Simulation summary

Q: What does r2SCAN+DMFT at 600 K with a fixed double counting, paramagnetic, with an assumed rate for phonons give for Mo2MnFeB3 [Cmcm] (double counting: fixed, bands: r2scan, kelvin: 600) (remark: with mostly assumed scattering)?
A: The DMFT resistivity at 600 K is 63 uOhm cm.

Task: estimate the r2SCAN+DMFT at 600 K, paramagnetic, with an assumed rate for phonons result for monoclinic Al2Ti7O15 [No. 12] (remark: with mostly assumed scattering).
Answer: DMFT resistivity at 600 K 378 uOhm cm